orthorhombic ordered CdTe0.75Se0.25 (space group Pmm2), Cd vacancy, site 1a at 0 0 0 by HSE06 (remark: further charges may be stable) => transition level (+2/0) below Ec 1.15 eV, transition level (0/-2) above Ev 0.64 eV, transition level (0/-2) below Ec 0.76 eV
Sr2ScGaS5 (space group Cmc21), Sr vacancy, site 4a at 0 0.12 0 by r2SCAN with HSE06 band edges (remark: further charges may be stable) => transition level (+2/0) below Ec 2.26 eV, transition level (0/-2) above Ev 0.99 eV, transition level (0/-2) below Ec 1.94 eV
rhombohedral ScInO3 (space group R-3), In vacancy by HSE06 (remark: further charges may be stable) => double donor level (+2/+1) below Ec 3.44 eV, transition level (+1/-1) above Ev 1.51 eV, transition level (+1/-1) below Ec 3.37 eV, transition level (-1/-3) above Ev 1.68 eV, transition level (-1/-3) below Ec 3.20 eV
sinoite (disilicon dinitride oxide), As dopant on an O site by r2SCAN with HSE06 band edges => double donor level (+2/+1) below Ec 6.12 eV, donor level (+1/0) above Ev 1.41 eV, donor level (+1/0) below Ec 5.19 eV, acceptor level (0/-1) above Ev 3.24 eV, acceptor level (0/-1) below Ec 3.37 eV
anatase titanium dioxide (space group I4_1/amd), O vacancy by HSE06 (remark: further charges may be stable) => double donor level (+2/+1) below Ec 0.02 eV, donor level (+1/0) below Ec 0.00 eV